| compound | symmetry | method | result |
|---|---|---|---|
| GaCo3Ge2 | P6/mmm | r2SCAN with spin–orbit coupling | Co orbital magnetic moment (spin quantization axis along b) 0.040 Bohr magnetons; orbital moment μL of Co with magnetisation parallel to [210] 0.031 Bohr magnetons; orbital moment μL of Ga with magnetisation parallel to [210] 0.001 Bohr magnetons |
| Co2NbMg | Fm-3m | r2SCAN with spin–orbit coupling | cobalt orbital moment m_orb for S ∥ c 0.050 Bohr magnetons; orbital magnetic moment of cobalt with spins along the a axis 0.050 Bohr magnetons |
| RuFrF6 | R-3m | r2SCAN with spin–orbit coupling | fluorine orbital moment m_orb for S ∥ c 0.004 Bohr magnetons; orbital magnetic moment of ruthenium with spins along the a axis -0.032 Bohr magnetons; orbital magnetic moment of fluorine with spins along the a axis 0.004 Bohr magnetons |
| Cu2Ni2Co | P-3m1 | r2SCAN with spin–orbit coupling | cobalt orbital moment m_orb for S ∥ c 0.076 Bohr magnetons; nickel orbital moment m_orb for S ∥ c 0.045 Bohr magnetons; orbital magnetic moment of nickel with spins along the a axis 0.042 Bohr magnetons |
| InCo4Ti | F-43m | r2SCAN with spin–orbit coupling | orbital magnetic moment of titanium with spins along the a axis -0.021 Bohr magnetons; orbital magnetic moment of cobalt with spins along the a axis 0.080 Bohr magnetons |
| CrLaSi | Pnma | r2SCAN with spin–orbit coupling | Cr orbital magnetic moment (spin quantization axis along b) -0.030 Bohr magnetons; orbital magnetic moment of chromium with spins along the a axis -0.027 Bohr magnetons |
| AlCoFe4 | P4/mmm | r2SCAN with spin–orbit coupling | cobalt orbital moment m_orb for S ∥ c 0.065 Bohr magnetons; orbital magnetic moment of cobalt with spins along the a axis 0.073 Bohr magnetons |
| CrMnTlI6 | P312 | r2SCAN with spin–orbit coupling | chromium orbital moment m_orb for S ∥ c 0.055 Bohr magnetons; orbital moment μL of Cr with magnetisation parallel to [1 −1 0] 0.055 Bohr magnetons |
| GaCo2MnN | P4/mmm | r2SCAN with spin–orbit coupling | nitrogen orbital moment m_orb for S ∥ c 0.004 Bohr magnetons; orbital magnetic moment of cobalt with spins along the a axis 0.039 Bohr magnetons; orbital magnetic moment of nitrogen with spins along the a axis 0.002 Bohr magnetons |
| AgCrF6 | P-1 | r2SCAN with spin–orbit coupling | orbital moment of Ag with magnetisation in the [1 0.41 0.33] direction 0.049 Bohr magnetons; orbital moment of Cr with magnetisation in the [1 0.41 0.33] direction -0.033 Bohr magnetons; orbital moment of Ag with magnetisation in the [−0.25 −0.08 1] direction 0.075 Bohr magnetons; orbital moment of Cr with magnetisation in the [−0.25 −0.08 1] direction -0.021 Bohr magnetons |
| ZnNi2Fe | I4/mmm | r2SCAN with spin–orbit coupling | nickel orbital moment m_orb for S ∥ c 0.038 Bohr magnetons; orbital magnetic moment of nickel with spins along the a axis 0.033 Bohr magnetons |
| AlIrNiTa | F-43m | r2SCAN with spin–orbit coupling | orbital magnetic moment of tantalum with spins along the a axis -0.013 Bohr magnetons; orbital magnetic moment of nickel with spins along the a axis 0.051 Bohr magnetons; orbital magnetic moment of iridium with spins along the a axis 0.006 Bohr magnetons |